According to AM05, ScPb2BiO6 in Fm-3m has a volume of the unit cell (Z = 4) of 564.9 Å³ and a volume per atom of 14.12 Å³.
According to hybrid DFT (HSE06), RuSn2 in No. 140 has a unit cell volume (Z = 4) of 231.1 Å³ and a volume per atom of 19.26 Å³.
At the DFT (r2SCAN) level, Sc6ZnP2S3 in No. 12 shows a conventional cell volume (24 atoms) of 443.5 Å³.
According to DFT (LDA), MgSnS2 in No. 186 has a unit cell volume of 188.7 Å³ and a number of formula units Z of 2.
According to DFT (r2SCAN), Ti5Rh4Ir in No. 123 has a cell volume of 147.7 Å³ and a number of atoms in the cell of 10.
At the DFT-PBEsol level, SiGe in P-6m2 shows a volume of the conventional unit cell (8 atoms) of 169.9 Å³.
At the hybrid DFT (HSE06) level, BaCu2GeSe2S2 in No. 152 shows a unit cell volume of 566.9 Å³ and a number of formula units Z of 3.
According to MACE-MPA-0 (machine-learned potential), HfTi3 in P4/mmm has a volume of the conventional unit cell of 74.30 Å³ and a number of formula units Z of 1.
According to DFT (LDA), InSb in Pmmn (remark: doubtful) has a unit-cell volume of 107.8 Å³ and a number of atoms in the cell of 4.
According to r²SCAN+D3(BJ)-ATM+SOC, ScPd2Ag in No. 123 has a cell volume of 64.32 Å³ and a number of atoms in the cell of 4.
At the DFT-PBEsol level, In4Hf2SiO12 in No. 1 shows a unit cell volume of 221.9 Å³ and a number of atoms in the cell of 19.
According to DFT (r2SCAN), PbThF6 in No. 150 has a cell volume of 346.1 Å³, a number of atoms in the cell of 24 and a volume per atom of 14.42 Å³.
According to DFT-PBEsol, Sr2Ni2GaGe in No. 99 has a volume of the conventional unit cell of 130.8 Å³, a number of formula units Z of 1 and a volume per atom of 21.80 Å³.
At the r²SCAN+rVV10 level, Fr2CrAs2 in Ibam shows a cell volume of 734.8 Å³, a number of atoms in the cell of 20 and a volume per atom of 36.74 Å³.
At the DFT (r2SCAN) level, Cs2GeSb2 in No. 72 shows a cell volume (Z = 4) of 895.4 Å³ and a volume per atom of 44.77 Å³.
At the DFT (r2SCAN) level, C40 CrSi2 in P6222 shows a unit cell volume (9 atoms) of 104.3 Å³.